Ca₂Ge₇O₁₆ (space group P4̄b2), V_Ca defect by r2SCAN with HSE06 band edges (remark: further charges may be stable) -> (3+/2+) level relative to the valence band maximum 0.37 eV, (3+/2+) level's depth below the conduction band minimum 4.68 eV, (2+/+) level relative to the valence band maximum 0.78 eV, (2+/+) level's depth below the conduction band minimum 4.28 eV, (+/0) level relative to the valence band maximum 0.93 eV, (+/0) level's depth below the conduction band minimum 4.13 eV
Pb(OH)Cl (space group C2/m) by r2SCAN+rVV10 -> 1D u_rms(Pb) at 298 K 0.129 Å, 1D u_rms(O) at 298 K 0.125 Å, 1D u_rms(H) at 298 K 0.210 Å, 1D u_rms(Cl) at 298 K 0.148 Å
Ni₅Co (space group P4/mmm), (001) surface plane, terminated by Ni over Ni, Ni, Ni and Co by r2SCAN -> work function φ 4.99 eV
SnCeCsSe₃ (space group P2₁/m) by r2SCAN+rVV10 -> site-resolved magnetic moment (Ce) 1.01 Bohr magnetons
SnMgSb₂ (space group I4̄2d) by HSE06 with spin–orbit coupling -> Seebeck tensor component Saa at 600 K without doping -379 μV K⁻¹, Seebeck tensor component Saa at 900 K without doping -208 μV K⁻¹, thermoelectric power of the undoped crystal parallel to the c axis at 600 K -306 μV K⁻¹, thermoelectric power of the undoped crystal parallel to the c axis at 900 K -126 μV K⁻¹
CdC₄N₂H₄Cl₂ (space group C2/m), (100) surface plane, 17.3 Å film by HSE06 -> theoretical minimum direct band gap 4.016 eV
silicon(IV) oxide (space group R3̄) by r2SCAN with spin–orbit coupling -> spin-splitting energy ΔE (VB) 0.00 meV, α (VB spin splitting) 0.00 eV Å, conduction band spin-splitting energy 0.00 meV, coefficient α of the linear-in-k spin splitting in the conduction band 0.00 eV Å
Ti2NbZn (space group I4/mmm), (100) surface, 5.9 Å film by PBEsol -> surface energy γ 2.08 J m⁻²
amorphous Si39Al28Y25B8 oxynitride with 49% N by r2SCAN with HSE06's shift (remark: a learned potential made the glass) -> theoretical Tauc-plot optical bandgap 4.594 eV, n at 633 nm 1.924
a-N-Si (42.9 at.% Si, balance N) by r2SCAN+rVV10 (remark: a learned potential made the glass; this method failed its lab check; its conductivities tend to be low) -> AF thermal conductivity at 100 K 0.519 W/(m·K), AF thermal conductivity at 150 K 0.873 W/(m·K), AF thermal conductivity at 200 K 1.16 W/(m·K), AF thermal conductivity at 250 K 1.37 W/(m·K), AF thermal conductivity at 400 K 1.75 W/(m·K), AF thermal conductivity at 500 K 1.88 W/(m·K)
ordered Ge₀.₁₂₅Si₀.₈₇₅ (space group P4̄3m), B_Ge defect by HSE06 -> (0/−) level relative to the valence band maximum 0.05 eV, (0/−) level's depth below the conduction band minimum 0.92 eV
beta-silver metavanadate (space group Cm, monoclinic), thulium substitutional on silver, at (0.3, 0, 0.91), Wyckoff 2a by r2SCAN with HSE06 band edges (remark: further charges may be stable) -> number of unpaired electrons outside 4f shells in charge state +2 0.00, number of unpaired electrons outside 4f shells in charge state +1 1, number of unpaired electrons outside 4f shells in charge state 0 2
a-Ta₀.₅₂Ge₀.₂₆Ti₀.₂₂O₂.₂₆ by r2SCAN+rVV10 (remark: a learned potential made the glass) -> specific mass 6.02 g/cc
orthorhombic PtGeSe(010)/cubic cadmium sulfide (100) junction by r2SCAN+rVV10 -> work of separation W_sep 0.60 J m⁻², shortest nearest-neighbor distance across the interface 2.95 Å, interfacial dipole energy 0.23 eV
Sr5Zn (space group C2/m) by r2SCAN -> resistivity–mean free path product along the worst axis 54.6 ×10⁻¹⁶ Ω m², spin polarization of the current 4 %
Ni₂Y₃Ge₄ (space group C2/m) by r2SCAN -> shortest Ni–Ge bond length 2.26 Å, shortest Y–Ni bond length 3.00 Å, shortest Y–Ge bond length 3.02 Å
W₃VB₄ (space group Pmm2) by r2SCAN -> unscreened free-carrier plasma energy ħω_p 6.24 eV, lowest principal unscreened plasma frequency 5.68 eV, plasmonic quality factor −ε1/ε2 at 633 nm 0.15, fraction of incident sunlight absorbed by an opaque specimen 36 %, luminous transmittance T_lum for a 10 nm thin film 23 %, spectral width of the hyperbolic regime 0.00 eV
IrGaSr₃O₇ (space group Cm) by r2SCAN -> shear modulus of elasticity 65.6 GPa, elastic modulus 168 GPa, Poisson's ratio (μ) 0.28, volumetric mass density 6.69 g/cc, incompressibility K 121 GPa, AU 0.33
SnCo (space group P2₁/m) by PBEsol (remark: doubtful: it relaxed to a cell whose proportions differ from the given one's by over 8%) -> density of states within about 0.2 eV of the Fermi energy 1.014 states/eV per atom, ⟨vF⟩ 2.495 10⁵ m/s
Ru₃Ta₂Ti (space group P4/mmm) by r2SCAN -> real part of the dielectric function at 633 nm 14, imaginary permittivity ε″ at 633 nm 21
a-HfOxNy (O:N = 52:48) by r2SCAN+rVV10 (remark: a learned potential made the glass) -> harmonic cV at 500 K 0.287 J/g·K, harmonic cV at 600 K 0.296 J/g·K
BaAg2In3 (space group Cmcm) by r2SCAN -> optical absorption per unit volume of a small spherical particle in water between 400 and 700 nm 13 μm²/μm³, optical absorption per unit volume of a small spherical particle in water between 700 and 1350 nm 3.5 μm²/μm³
C₂₄H₂₄MnN₆O₈S₂ (space group P1̄) by r2SCAN+rVV10 -> E_above_hull 235 meV per atom, E_coh 4.94 eV per atom, volumetric mass density 1.80 g/cc
RbSb₂O₈P (space group C2/c) by r2SCAN -> bulk modulus 92 GPa
PuIn₂Ba₃O₉ (space group P3̄m1) by HSE06 -> theoretical Eg^dir 2.43 eV
CaMgGe (space group F-43m) by DD-r2SCANH -> theoretical minimum direct band gap 1.792 eV
MoV₅C₄ (space group P4/m) by HSE06 -> lowest zone-centre optic mode frequency (negative when imaginary) 159.1 cm^-1
In₂ZnPt₂NiZr₃ (space group Amm2) by r2SCAN -> number of electrons in occupied 4d states per Zr atom 3.1, EF-referenced center of mass of the occupied Zr 4d partial DOS -2.54 eV, number of electrons in occupied 3d states per Ni atom 8.9, EF-referenced center of mass of the occupied Ni 3d partial DOS -1.88 eV, number of electrons in occupied 5d states per Pt atom 8.9, EF-referenced center of mass of the occupied Pt 5d partial DOS -4.03 eV
CuCd₆ (space group R3̄) by r2SCAN -> volumetric mass density 8.488 g/cc, average nearest-neighbor distance 2.849 Å, lattice constant a 7.617 Å, c lattice constant 8.621 Å, average distance from the Cd site to its 12 nearest neighbors 3.121 Å
ScKSe₂ (space group P4/mbm) by MS1 -> volume 29.7 Å3/atom
MoV₃Cs₂F₁₂ (space group R3̄m) by r2SCAN+U -> spin polarization of the current 100 %
Ga₂B₄As₃Sb₃ (space group P3m1) by GW (G0W0@HSE06) -> theoretical minimum direct band gap 1.121 eV